First-principles data

formula & space group & functional & result \\
\hline
Ac$_{2}$NiO$_{4}$ & No. 139 & r²SCAN+U+rVV10 & unit-cell volume (14 atoms) 202.2 Å³ \\
MgNiP & No. 187 & r2SCAN meta-GGA & unit-cell volume 44.32 Å³; number of atoms in the cell 3; volume per atom 14.77 Å³ \\
CaNiGa$_{4}$ & No. 63 & r2SCAN meta-GGA & unit-cell volume 410.4 Å³; number of atoms in the cell 24 \\
Y$_{4}$Pt$_{3}$As$_{4}$ & No. 44 & GGA-PBE & unit-cell volume (22 atoms) 476.1 Å³ \\
In$_{4}$P$_{2}$BiSb & No. 115 & r2SCAN meta-GGA & unit-cell volume 247.6 Å³; number of atoms in the cell 8; volume per atom 30.95 Å³ \\
CuGa$_{3}$As$_{2}$Se$_{2}$ & No. 115 & r2SCAN meta-GGA & unit-cell volume (Z = 1) 178.4 Å³ \\
Ti$_{4}$O$_{3}$N & No. 221 & r2SCAN meta-GGA & unit-cell volume 77.44 Å³; number of atoms in the cell 8 \\
Cu$_{13}$Ga$_{2}$ & No. 2 & r2SCAN meta-GGA & unit-cell volume 177.3 Å³; number of atoms in the cell 15 \\
GaAl4N2P3 & I-4m2 & r2SCAN meta-GGA & unit-cell volume (Z = 2) 315.2 Å³ \\
SrCa$_{3}$Pb$_{2}$ & No. 224 & r2SCAN meta-GGA & unit-cell volume 459.8 Å³; number of formula units Z 2 \\
TiSn3S4Te4 & R3m & PET-OMat-S (machine-learned potential) & unit-cell volume (hexagonal axes, Z = 3) 1040 Å³ \\
Nb3C2Sb & P63/mmc & r2SCAN meta-GGA & unit-cell volume (12 atoms) 171.8 Å³ \\